We ran DFT-r2SCAN on CaZrRuO6 [P-31c] (at 300 K) and found that its 100 × F_cubic/F_harmonic at classical thermal displacements is 16, its percentage contribution of four-phonon processes to the scattering of heat-carrying phonons is 15 and its 100 × κC/(κP + κC) is 15. We ran diffusion Monte Carlo on cohesion (with LDA's fixed nodes, against r2SCAN) on MgBe2N2 (magnesium beryllium nitride) [P-3m1, #164] and found that its DMC correction to the cohesive energy is -0.20 eV per atom. We ran r2SCAN+rVV10 on SiAs2Te4 [R-3m] and found that its density of states at the Fermi level with spin-orbit coupling is 0.04 per eV per atom. When Ba2CrSbO6 [Fm-3m] is calculated with r2SCAN+U, the C11 is 298 GPa, the C12 is 93.8 GPa and the C44 is 118 GPa. When Y2Zr2O7 (yttrium zirconate) [C2/m, #12] is calculated with DFT-r2SCAN, the G-modulus is 23.2 GPa, the E is 64.8 GPa, the transverse contraction ratio is 0.40, the crystal density is 4.37 g cm⁻³, the B is 89.5 GPa and the universal elastic anisotropy index is 22. We ran r2SCAN+U+rVV10 on Br8 H2 Mo1 Tl1 [P-1, #2] and found that its m*_DOS (electrons) is 3.4 mₑ, its effective conduction band density of states (300 K) is 1.6e+20 cm⁻³, its energy offset of the next same-spin conduction band is 0.03 eV, its absolute energy difference between the majority- and minority-spin conduction band edges is 1.65 eV, its mh is 0.85 mₑ and its DOS effective mass m*_DOS (holes) is 1.9 mₑ. When La2Au6Ga3 [R-3c] is calculated with DFT-r2SCAN, the energy width ΔE of the hyperbolic window is 0.00 eV and the interband ε2 averaged over 800–2500 nm is 48. We ran DFT-r2SCAN on Ba3HfO5 [P4/nmm] and found that its calculated smallest direct gap is 2.23 eV.